formula, symmetry, method, remark, result
CuB24N24, P-31m, r2SCAN+D4, -, conventional cell volume (Z = 1) 431.7 Å³
RbAtCl4, I4/mcm, r2SCAN+rVV10, -, cell volume (Z = 4) 816.0 Å³; volume per atom 34.00 Å³
CsSCN, Pnma, DFT-LDA, -, volume of the conventional unit cell 374.2 Å³; number of atoms in the cell 16; volume per atom 23.39 Å³
MnCuAl, P4/nmm, r2SCAN meta-GGA, -, cell volume V (Z = 2) 78.66 Å³
Ta2WSiC4, P3m1, HSE06 hybrid DFT, -, volume of the unit cell 102.0 Å³; number of formula units Z 1
RhCa2, Fm-3m, r2SCAN+D3(BJ)-ATM+SOC, -, volume of the conventional unit cell 320.2 Å³; number of formula units Z 4
Ir4GeSb3, P2_1/m, r2SCAN meta-GGA, -, unit cell volume 296.3 Å³; number of formula units Z 2
AlTe, R-3m, rev-vdW-DF2, -, conventional cell volume (hexagonal axes) 380.0 Å³; number of atoms in the cell 12
NbW2, Cmmm, HSE06 hybrid DFT, -, unit cell volume (12 atoms) 196.2 Å³; volume per atom 16.35 Å³
VAlAs2I2, Amm2, PBE+D3(BJ), -, cell volume V (Z = 2) 301.2 Å³
ZnYCsCl6, P312, r2SCAN+rVV10, -, unit-cell volume (Z = 1) 292.2 Å³
K2SiAsP, Ima2, revTPSS, -, volume of the unit cell (20 atoms) 575.0 Å³; volume per atom 28.75 Å³
L12 Pd3Ti, -, r2SCAN meta-GGA, -, unit cell volume (4 atoms) 59.00 Å³
ScLiK2Br6, I4/m, PET-OMat-S (machine-learned potential), -, unit cell volume 614.0 Å³; number of atoms in the cell 20
Sc2Ge2O7, C2/c, rigid-ion Morse (force field), doubtful, volume of the conventional unit cell 553.8 Å³; number of atoms in the cell 44
LuSBr, Pmmn, r2SCAN+rVV10, -, conventional cell volume 165.1 Å³; number of formula units Z 2